crystal  space group  method  result
Al8As3PSb4  R-3m  r²SCAN  volume of the conventional unit cell (hexagonal axes) 982.2 Å³; number of formula units Z 3
monoclinic W5Al12O33  C2/m, no. 12  r²SCAN  unit cell volume (Z = 4) 1958 Å³; volume per atom 9.790 Å³
AgGaSeTe  I212121  PBEsol  cell volume V (Z = 4) 431.5 Å³
orthorhombic Sn3CuAgNi7  Imm2, no. 44  HSE06  unit cell volume 320.8 Å³; number of atoms in the cell 24; volume per atom 13.37 Å³
InAl3O6  R3  PBEsol  unit-cell volume (hexagonal axes) 284.4 Å³; number of formula units Z 3
rhombohedral GaSc3YN5  R3m, no. 160  LDA  volume of the conventional unit cell (hexagonal axes) 334.3 Å³; number of atoms in the cell 30; volume per atom 11.14 Å³
monoclinic TaLaBa2O6  C2/m, no. 12  MS0  unit cell volume (Z = 2) 322.9 Å³; volume per atom 16.14 Å³
tetragonal IrFe  P4/nmm, no. 129  r²SCAN  conventional cell volume (Z = 2) 52.68 Å³